r2SCAN+D3(BJ) run on SiGeS2Se2 in P21, #4 finished: mean separation ⟨d⟩ between silicon and its 4 closest neighbors = 2.207 Å, mean separation ⟨d⟩ between germanium and its 4 closest neighbors = 2.297 Å